r²SCAN+rVV10 predicts that a cubic K<sub>2</sub>PdCl<sub>6</sub>(111)/cubic Si(111) stack has a shortest interfacial contact distance of 2.13 Å.
r²SCAN+rVV10 gives a hexagonal Re(0001)/tetragonal Sr<sub>2</sub>TiO<sub>4</sub>(001) stack, lattice match 2 a shortest interfacial contact distance of 1.87 Å and an interfacial dipole shift of 3.66 eV.
r²SCAN+rVV10 gives Fm-3m YB12(111) on P63/mmc Ti(0001) a shortest interfacial contact distance of 2.16 Å.
r²SCAN+rVV10 predicts that a cubic PtSn<sub>2</sub>(110)/orthorhombic Na<sub>2</sub>S<sub>5</sub>(110) stack has a shortest interfacial contact distance of 2.42 Å and an interfacial dipole shift of 1.08 eV.
r²SCAN+rVV10 gives a monoclinic Pt<sub>6</sub>Si<sub>5</sub>(001)/rhombohedral B<sub>6</sub>As(0001) stack, lattice match 2 a shortest interfacial contact distance of 1.98 Å and an interfacial dipole shift of 0.121 eV.
r²SCAN+rVV10 gives a fcc Ag(100)/MoSi2-type OsAl<sub>2</sub>(001) stack a shortest interfacial contact distance of 2.52 Å and an interfacial dipole shift of 1.07 eV.
r²SCAN+rVV10 predicts that a bcc K(100)/cubic K<sub>2</sub>O(111) stack has a shortest interfacial contact distance of 2.67 Å and an interfacial dipole shift of 1.84 eV.
r²SCAN+rVV10 predicts that a tetragonal NbAs(001)/D03 Fe<sub>3</sub>Si(100) stack has a shortest interfacial contact distance of 2.31 Å.
r²SCAN+rVV10 gives an orthorhombic ScGe(111)/hexagonal CdS(10-10) stack a shortest interfacial contact distance of 2.54 Å and an interfacial dipole shift of -0.64 eV.
r²SCAN+rVV10 predicts that an orthorhombic ZrTe<sub>5</sub>(010)/InSe(0001) (P6<sub>3</sub>/mmc) stack has a shortest interfacial contact distance of 3.78 Å and an interfacial dipole shift of -0.11 eV.
r²SCAN+rVV10 predicts that a SiO<sub>2</sub>(100) (P4<sub>1</sub>2<sub>1</sub>2)/half-Heusler LiZnN(110) stack has a shortest interfacial contact distance of 1.70 Å.
r²SCAN+rVV10 predicts that a rhombohedral Sb(0001)/orthorhombic PtO<sub>2</sub>(110) stack has a shortest interfacial contact distance of 2.01 Å and an interfacial dipole shift of -2.65 eV.
r²SCAN+rVV10 gives a body-centered tetragonal In(110)/tetragonal NbP(001) stack a shortest interfacial contact distance of 2.97 Å.
r²SCAN+rVV10 gives P63/mmc AuSn(0001) on P63mc AlN(11-20) a shortest interfacial contact distance of 2.19 Å.
r²SCAN+rVV10 gives a cubic LiZn(110)/tetragonal AgInSe<sub>2</sub>(110) stack a shortest interfacial contact distance of 2.42 Å and an interfacial dipole shift of -0.65 eV.
r²SCAN+rVV10 gives an α-V<sub>3</sub>S(110)/cubic PbS(100) stack a shortest interfacial contact distance of 2.27 Å.
r²SCAN+rVV10 gives a pyrochlore Bi<sub>2</sub>Ir<sub>2</sub>O<sub>7</sub>(110)/cubic CdSe(110) stack a shortest interfacial contact distance of 2.21 Å and an interfacial dipole shift of -0.518 eV.
r²SCAN+rVV10 gives a hexagonal TaS<sub>2</sub>(0001)/orthorhombic SrCaGe(100) stack a shortest interfacial contact distance of 2.64 Å and an interfacial dipole shift of 3.95 eV.
r²SCAN+rVV10 gives LiCoO₂ (101̄4) [R3̄m] covered by MgAl₂O₄ (100) [Fd3̄m] a shortest interfacial contact distance of 1.78 Å.
r²SCAN+rVV10 gives a rhombohedral Ni<sub>3</sub>Se<sub>2</sub>(10-11)/rhombohedral BaTiO<sub>3</sub>(11-20) stack a shortest interfacial contact distance of 1.90 Å and an interfacial dipole shift of 0.83 eV.
r²SCAN+rVV10 predicts that Fm-3m Rh2P(111) on R32 Ga7Te10(01-12) has a shortest interfacial contact distance of 2.44 Å and an interfacial dipole shift of -0.34 eV.
r²SCAN+rVV10 predicts that a tetragonal Mo<sub>2</sub>B(101)/cubic ZnS(110) stack has a shortest interfacial contact distance of 2.12 Å and an interfacial dipole shift of -0.617 eV.
r²SCAN+rVV10 predicts that a TiSi2-type RuAl<sub>2</sub>(001)/cubic GaP(100) stack has a shortest interfacial contact distance of 2.27 Å.
r²SCAN+rVV10 gives a hexagonal MgB<sub>2</sub>(10-10)/monoclinic MgV<sub>2</sub>O<sub>6</sub>(001) stack a shortest interfacial contact distance of 1.40 Å and an interfacial dipole shift of 0.15 eV.
r²SCAN+rVV10 gives an orthorhombic Ca<sub>2</sub>SiO<sub>4</sub>(010)/orthorhombic Bi<sub>2</sub>SiO<sub>5</sub>(100) stack a shortest interfacial contact distance of 2.12 Å.
r²SCAN+rVV10 gives a cubic Y<sub>3</sub>Al<sub>5</sub>O<sub>12</sub>(110)/cubic CdS(110) stack a shortest interfacial contact distance of 2.09 Å.
r²SCAN+rVV10 predicts that a hexagonal Zr<sub>5</sub>Si<sub>3</sub>(0001)/trigonal SnSe<sub>2</sub>(0001) stack has a shortest interfacial contact distance of 2.57 Å and an interfacial dipole shift of -2.66 eV.
r²SCAN+rVV10 predicts that a MAX-phase V<sub>2</sub>GaC(0001)/cubic BeSe(110) stack has a shortest interfacial contact distance of 2.31 Å and an interfacial dipole shift of 0.748 eV.
r²SCAN+rVV10 gives a hexagonal V<sub>2</sub>AlC(0001)/fluorite-type HgF<sub>2</sub>(111) stack a shortest interfacial contact distance of 2.06 Å and an interfacial dipole shift of -1.30 eV.
r²SCAN+rVV10 predicts that a trigonal SiTe<sub>2</sub>(0001)/SiC(110) (F-43m) stack has a shortest interfacial contact distance of 2.16 Å and an interfacial dipole shift of -0.325 eV.
r²SCAN+rVV10 gives a tetragonal TiAl(110)/rock-salt MgO(100) stack a shortest interfacial contact distance of 2.14 Å and an interfacial dipole shift of 1.82 eV.
r²SCAN+rVV10 gives an orthorhombic Mo<sub>2</sub>C(010)/TiSi2-type RuAl<sub>2</sub>(001) stack a shortest interfacial contact distance of 2.06 Å and an interfacial dipole shift of -0.06 eV.